r2SCAN gives the (041) surface of monoclinic Ba2MgO3 (barium magnesium oxide) (C2/c) a surface energy of 0.73 J/m2.
r2SCAN predicts that the (310) surface of cubic Fe5Co3 intermetallic (Im-3m) has a surface energy of 2.91 J/m2.
PBEsol+D3 gives the (100) surface of Cd2HgSSe2 (I-4m2) (4.3 Å film) a surface energy of 0.45 J/m2.
r²SCAN+rVV10 predicts that the (211) surface of TiNbRu2 (Fm-3m) has a surface energy of 2.79 J/m2.
PBEsol gives the (111) surface of tetragonal Y3ZnIn2 intermetallic (P4/mmm) a surface energy of 1.21 J/m2.
r2SCAN gives the (110) surface of tetragonal HfTi2V2N5 (hafnium titanium vanadium nitride) (I4/mmm) (4.2 Å thin film) a surface energy of 1.34 J/m2.
r²SCAN+U gives the (0001) surface of NiMnAl2O6 (R3) (remark: may be polar) a surface energy of 1.72 J/m2.
PBEsol predicts that the (103) surface of tetragonal YbRh2Ge2 (ytterbium rhodium germanide) (P4/nmm) has a surface energy of 1.39 J/m2.
r2SCAN gives the (010) surface of orthorhombic Mg2AsN3 (Cmc21) a surface energy of 1.51 J/m2.
r2SCAN gives the (011) surface of orthorhombic Ba3(CO3)Cl4 (Pnma) (2 Cl termination above Ba) a surface energy of 0.28 J/m2.
r²SCAN+rVV10 predicts that the (10-1) surface of monoclinic HgAs2 (mercury arsenide) (C2/m) (a half-occupied layer of Hg termination above As) has a surface energy of 0.50 J/m2.
r2SCAN gives the (100) surface of tetragonal ordered CuGa0.5Al1.5 (P-4m2) (a half-occupied layer of CuGaAl termination above CuAl2) a surface energy of 1.46 J/m2.
r2SCAN predicts that the (110) surface of Zr2Pd3Cd (P4mm) has a surface energy of 1.43 J/m2.
r2SCAN gives the (10-10) surface of hexagonal LuCuAl intermetallic (P-62m) (18.1 Å thin film) a surface energy of 1.74 J/m2.
r2SCAN predicts that the (001) surface of tetragonal YCo9Si2 (yttrium cobalt silicide) (I41/amd) has a surface energy of 2.26 J/m2.
r2SCAN predicts that the (201) surface of orthorhombic BiRhO3 (bismuth rhodium oxide) (Pnma) has a surface energy of 1.04 J/m2.
PBEsol gives the (100) surface of tetragonal K4OBr2 (I4/mmm) (5.1 Å thin film) a surface energy of 0.17 J/m2.
r²SCAN+U gives the (210) surface of tetragonal PdCrSbO6 (P42nm) a surface energy of 1.38 J/m2.
r²SCAN+rVV10 predicts that the (010) surface of KMg5Pt2 (Immm) has a surface energy of 0.79 J/m2.
r²SCAN+U gives the (010) surface of monoclinic Ba2Ni2ClF7 (P21/m) (a half-occupied layer of F termination above Ba2Ni2ClF) a surface energy of 0.63 J/m2.
r2SCAN predicts that the (100) surface of orthorhombic AcNi2As2 (actinium nickel arsenide) (Imm2) (non-spin-polarized) has a surface energy of 0.92 J/m2.
PBEsol gives the (11-20) surface of trigonal BaSrZn2SiSn (P3m1) (8.9 Å thin film) a surface energy of 0.82 J/m2.
r²SCAN+rVV10 predicts that the (010) surface of triclinic C12H12BIN8Pb (P-1) (I termination above N) has a surface energy of 0.20 J/m2.
r²SCAN+SOC predicts that the (110) surface of tetragonal HfPd2Ag intermetallic (P4/mmm) (12.0 Å thin film) has a surface energy of 1.48 J/m2.